- B2CeCu3 (space group No. 191): DFT (r2SCAN) conventional cell volume (Z = 1) 73.02 Å³
- Ag2Sn3Sr2 (space group No. 63): r²SCAN+rVV10 unit-cell volume 759.6 Å³, number of atoms in the cell 28
- Te2GeO6 (space group P21/c): CHGNet 0.3.0 (machine-learned potential) unit cell volume (18 atoms) 282.9 Å³
- AsAuZn (space group No. 216): DFT-PBEsol unit-cell volume 229.2 Å³, number of atoms in the cell 12, volume per atom 19.10 Å³
- MgCd2P2 (space group P3m1): r²SCAN+rVV10 unit cell volume 109.5 Å³, number of formula units Z 1
- PdTa7 (space group No. 200): DFT (r2SCAN) cell volume 142.9 Å³, number of atoms in the cell 8, volume per atom 17.86 Å³
- Li2N2Ta (space group No. 164): r²SCAN+rVV10 volume of the unit cell (Z = 1) 45.75 Å³
- BaLi2O4Ti (space group No. 121): PBEsol+U volume of the conventional unit cell (Z = 2) 211.5 Å³
- Na (space group No. 229): DFT-PBE (remark: doubtful) conventional cell volume 74.70 Å³, number of atoms in the cell 2
- MoNi2Si2 (space group No. 14): DFT (r2SCAN) unit cell volume 237.6 Å³, number of atoms in the cell 20
- AgAuLi6O2 (space group No. 187): SevenNet-0 (machine-learned potential) cell volume (Z = 1) 145.1 Å³
- monoclinic P2W: PET-OMAD-S (machine-learned potential) unit cell volume (Z = 4) 173.7 Å³
- LuN (space group F-43m): hybrid DFT (HSE06) unit cell volume (8 atoms) 134.8 Å³
- AlN4Sc2Y (space group No. 47): optB88-vdW unit cell volume (Z = 1) 92.90 Å³, volume per atom 11.61 Å³
- As4Ga2MgSi (space group No. 42): SG4 cell volume V 733.7 Å³, number of atoms in the cell 32
- ordered CaSe0.5S0.5 (space group No. 129): DFT (r2SCAN) cell volume (8 atoms) 197.0 Å³, volume per atom 24.63 Å³
- Ca2Ga2O2Se3 (space group No. 164): r²SCAN+rVV10 volume of the unit cell (Z = 1) 186.3 Å³, volume per atom 20.70 Å³
- BiHf2KO6 (space group No. 38): DFT-PBEsol unit cell volume (Z = 2) 278.4 Å³, volume per atom 13.92 Å³
- GeSc6Sn2 (space group No. 189): DFT (r2SCAN) unit cell volume 205.5 Å³, number of formula units Z 1
- Al3Fe8 (space group No. 166): DFT (r2SCAN) volume of the conventional unit cell (hexagonal axes) 399.6 Å³, number of formula units Z 3
- Dy4SnTe3 (space group No. 139): DFT (r2SCAN) volume of the unit cell (16 atoms) 468.6 Å³
- Ta8B3P (space group P422): PET-MAD-S 1.6 (machine-learned potential) unit cell volume (Z = 1) 168.1 Å³
- CaRu2SiGe (space group I4mm): DFT (r2SCAN) unit cell volume (10 atoms) 174.6 Å³
- AgAuH2O2 (space group No. 58): r²SCAN+rVV10 cell volume (12 atoms) 131.6 Å³
- TaNb2C3 (space group P-6m2): DFT (r2SCAN) cell volume V 138.8 Å³, number of atoms in the cell 12
- NbNi4Al5 (space group P4/mmm): DFT (r2SCAN) volume of the conventional unit cell (10 atoms) 126.9 Å³
- MgNi2O4 (space group No. 141): hybrid DFT (HSE06) unit cell volume (Z = 4) 275.8 Å³
- C15 Co2Hf: AM05 unit-cell volume (24 atoms) 309.1 Å³
- Mg3STe4Zn2 (space group No. 8): PET-MAD-S 1.6+D3(BJ) (machine-learned potential) unit-cell volume 578.9 Å³, number of formula units Z 2
- Ge2Nb3SiV3 (space group No. 189): DFT (r2SCAN) volume of the unit cell 137.7 Å³, number of atoms in the cell 9, volume per atom 15.30 Å³
- Gd5In4Pd2 (space group No. 55): PBE+U unit cell volume (Z = 2) 559.9 Å³, volume per atom 25.45 Å³
- Ag5Al (space group No. 12): DFT (r2SCAN) unit cell volume 202.6 Å³, number of formula units Z 2